Computed values

formula; symmetry; system; theory; result
LiMgPtGe; F-43m; -; DFT-r2SCAN; "lowest plasma energy Ep over electric-field directions 6.45 eV; second-largest principal plasma energy ħω_p as a fraction of the largest 1; planar-surface αs 38 %; visible light transmission (VLT) at 10 nm film thickness 75 %; plasmonic FOM (−Re ε/Im ε) at 633 nm 0.99; spectral reflectance at 633 nm 52 %"
AgCd7Ga27Al5N32; P3m1; wavelength: 555, thickness: 200; DFT-r2SCAN; "lowest plasma energy Ep over electric-field directions 0.00 eV; second-largest principal plasma energy ħω_p as a fraction of the largest 1; spectral reflectance at 555 nm 27 %; plasmonic FOM (−Re ε/Im ε) at 555 nm 0.06; CIE L* 61; CIELAB a* 10"
Cu4 Ga2 Mg1 Ni1 S8; #119; wavelength: 555, thickness: 200; DFT-r2SCAN; "lowest plasma energy Ep over electric-field directions 0.58 eV; second-largest principal plasma energy ħω_p as a fraction of the largest 1; transparency bandwidth above the lowest plasmon energy 0.00 eV; spectral reflectance at 555 nm 8 %; plasmonic FOM (−Re ε/Im ε) at 555 nm 0.00; CIE L* 35"
S4 Tm3; #47; -; r2SCAN+rVV10; "lowest plasma energy Ep over electric-field directions 3.25 eV; second-largest principal plasma energy ħω_p as a fraction of the largest 0.85; planar-surface αs 67 %; visible light transmission (VLT) at 10 nm film thickness 88 %; plasmonic FOM (−Re ε/Im ε) at 1064 nm 1.16; spectral reflectance at 1064 nm 56 %"
Tm5Mg2S8; I4/mmm; -; DFT-r2SCAN; "lowest plasma energy Ep over electric-field directions 4.05 eV; second-largest principal plasma energy ħω_p as a fraction of the largest 1; planar-surface αs 50 %; visible light transmission (VLT) at 200 nm film thickness 17 %; plasmonic FOM (−Re ε/Im ε) at 555 nm 0.00; spectral reflectance at 555 nm 5 %"
Ag1 Te3; #229; -; r2SCAN+rVV10; "lowest plasma energy Ep over electric-field directions 6.81 eV; second-largest principal plasma energy ħω_p as a fraction of the largest 1; planar-surface αs 18 %; visible light transmission (VLT) at 10 nm film thickness 54 %; plasmonic FOM (−Re ε/Im ε) at 633 nm 3.85; spectral reflectance at 633 nm 89 %"
Cu1 S2; #58; -; r2SCAN+rVV10; "lowest plasma energy Ep over electric-field directions 4.43 eV; second-largest principal plasma energy ħω_p as a fraction of the largest 0.85; planar-surface αs 48 %; visible light transmission (VLT) at 10 nm film thickness 84 %; plasmonic FOM (−Re ε/Im ε) at 633 nm 0.76; spectral reflectance at 633 nm 42 %"
La1 O4 Sr3; #123; -; DFT-r2SCAN; "lowest plasma energy Ep over electric-field directions 1.50 eV; second-largest principal plasma energy ħω_p as a fraction of the largest 1; planar-surface αs 59 %; visible light transmission (VLT) at 10 nm film thickness 91 %; plasmonic FOM (−Re ε/Im ε) at 633 nm 0.00; spectral reflectance at 633 nm 9 %"